Simulation summary

Sr₅Ag in #123, +2% isotropic strain within the (100) plane; r2SCAN (remark: doubtful); E_strained − E_unstrained 4.636 meV atom⁻¹
Cs₂SnHgBr₆ in #148, ε_biax = +3.6% in the (0001) plane, all other strains zero; vdW-DF; E_strained − E_unstrained 17.58 meV atom⁻¹; mean in-plane stress σ∥ (positive = tensile) 1.875 GPa
magnesium metasilicate post-perovskite, under uniaxial strain of -2% in the [010] direction; SCAN+rVV10; E_strained − E_unstrained 4.525 meV atom⁻¹; σ (uniaxial, tension positive) -8.616 GPa
Zn₃Al in #12, -1% isotropic strain within the (010) plane; HISS (remark: doubtful: the k-mesh, or the interpolation on it, may be too coarse); E_strained − E_unstrained 1.343 meV atom⁻¹; mean in-plane stress σ∥ (positive = tensile) -0.096 GPa
AlB₅N₆ in #156, -1.2% isotropic strain within the (101̄0) plane; GFN1-xTB (tight binding); E_strained − E_unstrained 4.734 meV atom⁻¹; mean in-plane stress σ∥ (positive = tensile) -9.556 GPa
Sc3CuO6 in P-1, +1.5% biaxial strain in the (010) plane; PBEsol; E_strained − E_unstrained 4.971 meV atom⁻¹; mean in-plane stress σ∥ (positive = tensile) 4.868 GPa
Chevrel-phase Mo₃Te₄, -1.6% isotropic strain within the (112̄0) plane; HSE06; E_strained − E_unstrained 1.801 meV atom⁻¹; mean in-plane stress σ∥ (positive = tensile) -0.859 GPa
nevskite (bismuth monoselenide), under uniaxial strain of +0.75% in the [11̄00] direction; SevenNet-l3i5+D3(BJ) (machine-learned potential); E_strained − E_unstrained 0.160 meV atom⁻¹; σ (uniaxial, tension positive) 0.235 GPa
NaSrRhF₆ in #149, +0.8% isotropic strain within the (0001) plane; PBEsol; E_strained − E_unstrained 0.346 meV atom⁻¹; mean in-plane stress σ∥ (positive = tensile) 0.472 GPa
MgCd₂HgS₄ in #121, under uniaxial strain of +0.8% in the [100] direction; MACE-MPA-0 (machine-learned potential); E_strained − E_unstrained 0.110 meV atom⁻¹; σ (uniaxial, tension positive) 0.175 GPa
In5AlP5Sb in Pmm2, +2% uniaxial strain along [100]; r2SCAN; E_strained − E_unstrained 2.881 meV atom⁻¹; σ (uniaxial, tension positive) 1.772 GPa
CdHg₂Zn₂Se₅ in #160, +2.4% isotropic strain within the (0001) plane; r2SCAN; E_strained − E_unstrained 8.343 meV atom⁻¹; mean in-plane stress σ∥ (positive = tensile) 2.055 GPa
h-boron nitride in #194, +3.6% shear deformation between [112̄0] and [0001]; GFN1-xTB (tight binding); E_strained − E_unstrained 0.012 meV atom⁻¹; τ 0.013 GPa
wurtzite GaAs in P63mc, +3% biaxial strain in the (11-20) plane, other dimensions held; bond-order (force field); E_strained − E_unstrained 21.57 meV atom⁻¹; mean in-plane stress σ∥ (positive = tensile) 4.776 GPa
Hg₄SrAs₂ in #166, -2.4% uniaxial deformation along [112̄0], cell otherwise fixed; PBEsol (remark: doubtful); E_strained − E_unstrained 3.473 meV atom⁻¹
MgZnO₂ in #141, -0.75% isotropic strain within the (001) plane; PET-MAD-S 1.6+D3(BJ) (machine-learned potential); E_strained − E_unstrained 0.978 meV atom⁻¹; mean in-plane stress σ∥ (positive = tensile) -2.271 GPa
Rh₂Co₃Ni in #12, under uniaxial strain of -1% in the [001] direction; SevenNet-l3i5 (machine-learned potential); E_strained − E_unstrained 0.469 meV atom⁻¹; σ (uniaxial, tension positive) -1.191 GPa
Ag2Al2STeSe2 in C2, +1% biaxial strain in the (001) plane; r2SCAN; E_strained − E_unstrained 1.108 meV atom⁻¹; mean in-plane stress σ∥ (positive = tensile) 0.697 GPa
PaRu₂In in #225, +0.8% isotropic strain within the (001) plane; PBEsol; E_strained − E_unstrained 0.990 meV atom⁻¹; mean in-plane stress σ∥ (positive = tensile) 1.347 GPa
3R-molybdenum disulfide in #160, under uniaxial strain of -1% in the [11̄00] direction; r2SCAN+D3(BJ); E_strained − E_unstrained 1.230 meV atom⁻¹; σ (uniaxial, tension positive) -2.213 GPa
Sr2Fe2O5 in Pbcm, +1.6% uniaxial strain along [010]; SevenNet-0 (machine-learned potential); E_strained − E_unstrained 1.192 meV atom⁻¹; σ (uniaxial, tension positive) 1.689 GPa
Co₃Ni in #166, +1.5% isotropic strain within the (0001) plane; MACE-MPA-0 (machine-learned potential); E_strained − E_unstrained 6.273 meV atom⁻¹; mean in-plane stress σ∥ (positive = tensile) 5.882 GPa
SnGeO2 in P4/nmm, +2% uniaxial strain along [100], other dimensions held; rVV10; E_strained − E_unstrained 1.944 meV atom⁻¹; σ (uniaxial, tension positive) 1.820 GPa
YFeGa in #129, -2% isotropic strain within the (110) plane; PET-OMAD-S (machine-learned potential); E_strained − E_unstrained 8.485 meV atom⁻¹; mean in-plane stress σ∥ (positive = tensile) -3.845 GPa